Simulation summary

## Mg8Au2Sn [Cm]
r2SCAN meta-GGA results
hull distance: 74 meV atom⁻¹
cohesive energy E_c: 2.48 eV atom⁻¹
N(E_F): 0.30 per eV per atom
unrenormalized Sommerfeld coefficient γ_0: 7.7 mJ/(mol K²)
density: 5.17 g/cc
E_form (SOC): -0.325 eV atom⁻¹

## La2MgAl7 [P-4m2, tetragonal]
r2SCAN meta-GGA results
hull distance: 18 meV atom⁻¹
cohesive energy E_c: 3.84 eV atom⁻¹
N(E_F): 0.58 per eV per atom
unrenormalized Sommerfeld coefficient γ_0: 13.6 mJ/(mol K²)
density: 3.73 g/cc

## Ti4Fe2As3 [Amm2, orthorhombic]
r2SCAN meta-GGA results
hull distance: 47 meV atom⁻¹
cohesive energy E_c: 4.83 eV atom⁻¹
N(E_F): 0.43 per eV per atom
unrenormalized Sommerfeld coefficient γ_0: 9.09 mJ/(mol K²)
density: 6.65 g/cc

## Zr3GeTe3 [I4_132, cubic]
r2SCAN+rVV10 results
hull distance: 0.0 meV atom⁻¹
cohesive energy E_c: 5.27 eV atom⁻¹
N(E_F): 0.39 per eV per atom
unrenormalized Sommerfeld coefficient γ_0: 6.44 mJ/(mol K²)
density: 6.74 g/cc
E_form (SOC): -1.048 eV atom⁻¹

## MnFeB3 [Cmcm, orthorhombic]
r2SCAN meta-GGA results
hull distance: 31 meV atom⁻¹
cohesive energy E_c: 5.58 eV atom⁻¹
N(E_F): 0.25 per eV per atom
unrenormalized Sommerfeld coefficient γ_0: 2.95 mJ/(mol K²)
density: 6.04 g/cc

## 6R-CaGe2 [R-3m, rhombohedral]
r2SCAN meta-GGA results
hull distance: 0.0 meV atom⁻¹
cohesive energy E_c: 3.84 eV atom⁻¹
N(E_F): 0.11 per eV per atom
unrenormalized Sommerfeld coefficient γ_0: 0.78 mJ/(mol K²)
density: 4.39 g/cc

## MnNi15Sn4 [P4/mmm, tetragonal]
r2SCAN meta-GGA results
hull distance: 16 meV atom⁻¹
cohesive energy E_c: 4.44 eV atom⁻¹
N(E_F): 0.62 per eV per atom
unrenormalized Sommerfeld coefficient γ_0: 29.0 mJ/(mol K²)
density: 9.52 g/cc
E_form (SOC): -0.131 eV atom⁻¹

## CrRh4CuGa2 [P4/mmm]
r2SCAN meta-GGA results
hull distance: 0.0 meV atom⁻¹
cohesive energy E_c: 4.84 eV atom⁻¹
N(E_F): 0.38 per eV per atom
unrenormalized Sommerfeld coefficient γ_0: 7.20 mJ/(mol K²)
density: 10.43 g/cc

## LaCoSb2 [I4/mmm, tetragonal]
r2SCAN meta-GGA results
hull distance: 95 meV atom⁻¹
N(E_F): 0.37 per eV per atom
unrenormalized Sommerfeld coefficient γ_0: 3.44 mJ/(mol K²)
density: 7.40 g/cc
E_form (SOC): -0.720 eV atom⁻¹

## Sc2Mn3RhSi4 [P-4m2, tetragonal]
r2SCAN meta-GGA results
hull distance: 25 meV atom⁻¹
cohesive energy E_c: 4.88 eV atom⁻¹
N(E_F): 0.35 per eV per atom
unrenormalized Sommerfeld coefficient γ_0: 8.3 mJ/(mol K²)
density: 5.21 g/cc

## MgPdAgZn [F-43m, cubic]
r2SCAN meta-GGA results
hull distance: 32 meV atom⁻¹
cohesive energy E_c: 2.93 eV atom⁻¹
N(E_F): 0.30 per eV per atom
unrenormalized Sommerfeld coefficient γ_0: 2.88 mJ/(mol K²)
density: 8.11 g/cc

## Ti6VRh5 [Immm]
r2SCAN meta-GGA results
hull distance: 0.0 meV atom⁻¹
cohesive energy E_c: 5.73 eV atom⁻¹
N(E_F): 0.65 per eV per atom
unrenormalized Sommerfeld coefficient γ_0: 18.4 mJ/(mol K²)
density: 8.07 g/cc